Electrons in the conduction band of ScSbO4 (Cmmm) was studied in HSE06 + spin-orbit coupling, where its thermopower at 300 K for a doping level of 1e+18 cm⁻³ equals -367 μV/K, its thermopower at 300 K for a doping level of 1e+19 cm⁻³ equals -180 μV/K and its thermopower at 300 K for a doping level of 1e+20 cm⁻³ equals -54 μV/K.